Computed values

Task: estimate the PET-OMAD-S (machine-learned potential) result for SnGeSi2O8 in P2/m.
Answer: lowest zone-centre optic mode frequency (negative when imaginary) 150.9 cm^-1, mean coefficient of linear thermal expansion at T = 300 K 4.620 ppm/°C, average Grüneisen parameter at 300 K 1.138, C_p(300 K) 198.8 J/(mol K) and standard entropy at 298.15 K 156.0 J/(mol K)

Q: What does r²SCAN give for Sr2Bi2O2Se3 in C2/m?
A: The phonon entropy S_ph(50 K) is 55.8 J/(mol K), the phonon entropy S_ph(100 K) is 141.3 J/(mol K), the phonon entropy S_ph(200 K) is 261.9 J/(mol K), the phonon entropy S_ph(298 K) is 342.9 J/(mol K), the phonon entropy S_ph(600 K) is 493.2 J/(mol K) and the phonon entropy S_ph(1000 K) is 605.7 J/(mol K).

Q: What does PET-OMat, harmonic, at constant volume, on a structure that the potential relaxed and DFT didn't give for Mg3IrO5 in Pmn21?
A: The harmonic heat capacity at 298 K by a learned potential is 168.3 J/(mol K).

Task: estimate the r²SCAN result for Ag3AuF8 in C222.
Answer: E_above_hull 116 meV per atom, cohesive energy (E_coh) 2.78 eV/atom, N(E_F) 0.33 per eV per atom, unenhanced Sommerfeld coefficient γ 9.4 mJ/(mol K²), theoretical density 5.55 g/cc and formation energy E_f calculated with spin–orbit coupling (SOC) -1.204 eV/atom

Q: What does r²SCAN give for alpha-ThSi2-type LaSi2?
A: The E_above_hull is 0.0 meV per atom, the cohesive energy (E_coh) is 5.13 eV/atom, the N(E_F) is 0.44 per eV per atom, the unenhanced Sommerfeld coefficient γ is 3.15 mJ/(mol K²) and the theoretical density is 4.94 g/cc.
In experiments on it, the Sommerfeld coefficient is 6 mJ/(mol K²) (ThSi2 type, polycrystal) and the density is 5.1 g/cm³.

Task: estimate the PBEsol+DMFT result for MnCo2Al2Ga2 in P4mm.
Answer: electronic heat capacity coefficient 37.660 mJ/(mol K²)

Task: estimate the r²SCAN result for MnGaCr4S8 in F-43m.
Answer: phonon entropy S_ph(50 K) 20 J/(mol K), phonon entropy S_ph(100 K) 85 J/(mol K), phonon entropy S_ph(200 K) 234 J/(mol K), phonon entropy S_ph(298 K) 351 J/(mol K), phonon entropy S_ph(600 K) 580 J/(mol K) and phonon entropy S_ph(1000 K) 755 J/(mol K)

Q: What does r2SCAN+rVV10 give for MnFeTe4 in P2/m?
A: The E_above_hull is 48 meV per atom, the cohesive energy (E_coh) is 3.28 eV/atom, the N(E_F) is 0.47 per eV per atom, the unenhanced Sommerfeld coefficient γ is 6.60 mJ/(mol K²), the theoretical density is 6.76 g/cc and the formation energy E_f calculated with spin–orbit coupling (SOC) is -0.204 eV/atom.

Q: What does r²SCAN give for SrAuGe in Pmmm?
A: The E_above_hull is 30 meV per atom, the cohesive energy (E_coh) is 3.75 eV/atom, the N(E_F) is 0.45 per eV per atom, the unenhanced Sommerfeld coefficient γ is 3.18 mJ/(mol K²), the theoretical density is 7.83 g/cc and the formation energy E_f calculated with spin–orbit coupling (SOC) is -0.733 eV/atom.

Task: estimate the PET-MAD, harmonic, at constant volume, on a structure that the potential relaxed and DFT didn't result for YAuF6 in P4/mnc.
Answer: harmonic heat capacity at 298 K by a learned potential 169.6 J/(mol K)

Q: What does r²SCAN give for Ca4LuO(BO3)3 in Cm?
A: The C_v(50 K) is 45 J/(mol K), the C_v(100 K) is 131 J/(mol K), the C_v(200 K) is 247 J/(mol K), the C_v(298 K) is 308 J/(mol K), the C_v(600 K) is 391 J/(mol K) and the C_v(1000 K) is 425 J/(mol K).

Task: estimate the r²SCAN result for CoRh6Pt in C2/m.
Answer: E_above_hull 35 meV per atom, cohesive energy (E_coh) 5.38 eV/atom, N(E_F) 1.23 per eV per atom, unenhanced Sommerfeld coefficient γ 23.12 mJ/(mol K²), theoretical density 13.23 g/cc and formation energy E_f calculated with spin–orbit coupling (SOC) -0.001 eV/atom

Task: estimate the r²SCAN result for TaMnP in Pnma.
Answer: C_v(50 K) 13.2 J/(mol K), C_v(100 K) 34.5 J/(mol K), C_v(200 K) 57.6 J/(mol K), C_v(298 K) 65.7 J/(mol K), C_v(600 K) 72.3 J/(mol K) and C_v(1000 K) 73.8 J/(mol K)

Task: estimate the r2SCAN+rVV10 result for RbCeSe2 in R-3m.
Answer: C_v(50 K) 49.6 J/(mol K), C_v(100 K) 81.2 J/(mol K), C_v(200 K) 94.4 J/(mol K), C_v(298 K) 97.2 J/(mol K), C_v(600 K) 99.2 J/(mol K) and C_v(1000 K) 99.6 J/(mol K)

Task: estimate the r²SCAN result for Au2InBi in Pmmn.
Answer: E_above_hull 0.0 meV per atom, cohesive energy (E_coh) 3.04 eV/atom, N(E_F) 0.35 per eV per atom, unenhanced Sommerfeld coefficient γ 3.28 mJ/(mol K²), theoretical density 12.39 g/cc and formation energy E_f calculated with spin–orbit coupling (SOC) -0.150 eV/atom

Task: estimate the r²SCAN result for Y3Au4Al7 in C2/m.
Answer: E_above_hull 0.0 meV per atom, cohesive energy (E_coh) 4.41 eV/atom, N(E_F) 0.28 per eV per atom, unenhanced Sommerfeld coefficient γ 9.1 mJ/(mol K²), theoretical density 7.75 g/cc and formation energy E_f calculated with spin–orbit coupling (SOC) -0.780 eV/atom